First-principles data

formula & symmetry & method & result \\
\hline
zirconium germanide (Zr2Ge) & No. 139 & PET-OMat-S (machine-learned potential) & conventional cell volume 242.8 Å³; number of atoms in the cell 12; volume per atom 20.23 Å³ \\
NdGaSb2 & C2221 & r²SCAN+rVV10 & conventional cell volume (16 atoms) 424.2 Å³ \\
Na3Li2TlI6 & C2/m & r²SCAN+rVV10 & conventional cell volume 785.5 Å³; number of atoms in the cell 24 \\
AlBNP & No. 187 & PET-MAD-S 1.6+D3(BJ) (machine-learned potential) & conventional cell volume 57.32 Å³; number of atoms in the cell 4 \\